According to r2SCAN, SeF (space group P1) has a Kurtz–Perry effective second-harmonic generation coefficient d_KP of 25.5 pm/V, a maximum SHG coefficient d for parallel pump and harmonic polarizations of 55.6 pm/V and a Miller's delta of 0.570 pm/V.
According to r2SCAN, ZrHf3N2 (space group C2/m) has a stiffness coefficient c11 of 334 GPa, a stiffness coefficient c12 of 63.4 GPa, a stiffness coefficient c13 of 158 GPa, a stiffness coefficient c22 of 359 GPa, a stiffness coefficient c23 of 108 GPa and a stiffness coefficient c33 of 266 GPa.
At the PBEsol level, PdNiSi4 (space group P4/mmm) (remark: doubtful) shows a N(E) within ~0.4 eV of E_F of 0.308 states/eV per atom.
According to r2SCAN, RhRu5Sc6 (space group Immm) has a Fermi-level DOS projected onto Sc 3d orbitals (per eV per Sc atom) of 0.40, a Fermi-level DOS projected onto Ru 4d orbitals (per eV per Ru atom) of 0.52 and a Fermi-level DOS projected onto Rh 4d orbitals (per eV per Rh atom) of 0.26.
At the PET-OMAD-S (machine-learned potential) level, In2Sn (space group C2/m) (remark: doubtful: it relaxed to a cell whose proportions differ from the given one's by over 8%) shows a lowest zone-centre optic mode frequency (negative when imaginary) of 32.67 cm^-1.
According to r2SCAN, PdAu6In2 (space group C2/m) has a stiffness coefficient c11 of 140 GPa, a stiffness coefficient c12 of 121 GPa, a stiffness coefficient c13 of 120 GPa, a stiffness coefficient c22 of 162 GPa, a stiffness coefficient c23 of 138 GPa and a stiffness coefficient c33 of 173 GPa.
At the HSE06 level, PtScMg (space group I4mm) shows a formation energy of -0.9 eV per atom.
At the r2SCAN level, Ti53Si32Cu15 glass (remark: a learned potential made the glass) shows a mass per unit volume of 4.85 g/cm³.
According to r2SCAN, PtRh6Mo2 (space group Fmmm) has a V_zz(Mo) of 2.04 ×10²¹ V/m², a molybdenum electric field gradient (EFG) asymmetry parameter of 0.59, a magnitude of the Mo quadrupole coupling constant of 1.09 MHz and a highest pure quadrupole resonance frequency of molybdenum of 0.308 MHz.
According to r²SCAN+rVV10, Co3AsP (space group P21/m) (remark: the magnetic order is undecided) has a maximum on-site magnetic moment of 0.91 Bohr magnetons, a magnetization of 0.00 T, a Fermi-level spin polarization magnitude of 0.00 % and a lowest energy among non-FM spin configurations, referenced to FM of -4 meV per magnetic atom.
At the HSE06 level, PaFeNi2O6 (space group R3) shows a theoretical minimum direct band gap of 3.54 eV and a theoretical band gap in the presence of spin-orbit coupling of 3.36 eV.
At the r²SCAN+rVV10 level, ThTe2I2 (space group C2/m) shows a bulk modulus of 17 GPa.
At the HSE06 level, Mn2O5P (space group C2/c) shows a size of the largest magnetic moment inside any manganese atomic sphere of 4.24 Bohr magnetons.
According to HSE06, the B_Si–B_Si complex in HfSiO4 (space group I41/amd) (remark: the host may rearrange around B_Si–B_Si(+1); a lower state of B_Si–B_Si(+1) may be missing) has a binding energy for B_Si[0] + B_Si[+] ⇌ (B_Si-B_Si)[+] (energy released on pairing) of 1.76 eV.
According to r²SCAN with HSE06 band edges, C_O in hexagonal delafossite ScCuO2 (remark: further charges may be stable) has a PL FWHM (300 K, electron capture, initial charge 0) of 0.47 eV.
According to HSE06+SOC, electron transport in NaK3P2O6F2 (space group P-3m1) has a peak τ-scaled power factor σS²/τ at 300 K of 3.0 ×10¹⁰ W/(m K² s), a peak τ-scaled power factor σS²/τ at 600 K of 8.5 ×10¹⁰ W/(m K² s) and a peak τ-scaled power factor σS²/τ at 900 K of 15 ×10¹⁰ W/(m K² s).
According to HSE06, Zn4NaSb3 (space group P63/mmc) has a theoretical band gap in the presence of spin-orbit coupling of 0.05 eV.
According to r²SCAN+rVV10 and r²SCAN, Ga2MgTe2Se2 (space group P1) (remark: signs depend on the cell's orientation) has an e31 of -0.01 C m⁻², an e32 of 0.01 C m⁻², an e33 of 0.00 C m⁻², an e34 of 0.05 C m⁻², an e35 of 0.02 C m⁻² and an e36 of -0.14 C m⁻².
According to r²SCAN+SOC, CoRh2Zn (space group Fm-3m) has a m_orb(Co) for M ∥ a of 0.063 Bohr magnetons and a m_orb(Rh) for M ∥ a of 0.055 Bohr magnetons.
At the r²SCAN with independent particles and HSE06's gap level, LaTl3O6 (space group P21/m) (gap: HSE06, wavelength: 589, thickness: 500) shows a spread of the absorption onset energy E_onset between polarisations of 0.43 eV, an α(589 nm) of 4.56 per μm, a maximum theoretical power conversion efficiency (PCE) of a solar absorber layer 500 nm thick of 24.8 % and a high-frequency dielectric constant ε_∞ in the independent-particle approximation of 6.04.
At the r2SCAN level, Sc4ZrRu5 (space group P4/mmm) shows a N(E) within ~0.2 eV of E_F of 0.669 states/eV per atom.
According to r2SCAN, a (111) slab of Zn3Y2Ge (space group Fmmm) (top layer ZnGe, then 2 Y) has a work function Φ of 3.7 eV.
At the HSE06+SOC level, Al0.6875Ga0.3125N/Al0.5Ga0.5N on GaN(0001) shows a conduction band offset E_c(Al0.5Ga0.5N) − E_c(Al0.6875Ga0.3125N) of -0.246 eV, a theoretical energy gap of Al0.6875Ga0.3125N of 4.447 eV and a theoretical energy gap of Al0.5Ga0.5N of 4.121 eV.
At the rVV10 level, MoWTeSe3 (space group Pm) shows a bulk modulus of 47 GPa.